Compound  Symmetry  Method  Remark  Total moment μ$_{tot}$ [μB per formula unit]
MgWO$_4$ (magnesium wolframate)  Pbcn  r2SCAN  -  0.00
TiP (titanium(III) phosphide)  Fm-3m  r2SCAN  -  0.00
VPaO$_5$  Pbcm  HSE06  -  0.00
ZrY$_2$GeTe$_6$  R-3m  r2SCAN+rVV10  -  0.00
MoO$_3$ (molybdic anhydride)  Pmc2$_1$  r2SCAN  -  0.00
AlGaY  P6$_3$/mmc  r2SCAN  -  0.00
Co$_3$Fe$_2$B$_2$  I4$_1$/amd  r2SCAN  the magnetic order is undecided  10.38
NiFe$_3$  Immm  mBEEF  -  9.03
LaBaSbO$_5$  I4/mmm  r2SCAN  -  0.00
Fe$_2$SbTe  P-6m2  r2SCAN  other calculations of this phase find no net moment  3.51
CuCoBa$_2$N$_2$  Pmmm  r2SCAN  -  0.11
CoVAs  P-62m  r2SCAN  -  0.00
B2 FeCo  Pm-3m  PBEsol  -  4.50
Mn$_2$Li$_2$Cl$_7$  C2/m  r2SCAN+U+rVV10  -  0.00
Co2Ni2PtSi3  Pm  PBEsol  another spin order may be lower  1.2
AgTh$_4$As$_3$  Pm-3m  r2SCAN+rVV10  -  0.00
CaGd2O4  Cmcm  r2SCAN  -  0.00
Hf2Ni  Fddd  PBE  -  0.00
Mn2CuCdSb2  R3m  PBEsol  another spin order may be lower  7.74
ZrH$_3$ (zirconium trihydride)  Pm-3n  r2SCAN  -  0.00
Fe$_7$Nb$_6$  R-3m  optB86b-vdW  other calculations of this phase find no net moment  6.63
Co$_6$Ba$_4$O$_{13}$  I-43m  r2SCAN+U  -  0.00
Fe3GeTe2  P63/mmc  r2SCAN+rVV10  -  6.95
Cu$_2$CSe$_3$  P1  r2SCAN+rVV10  -  0.00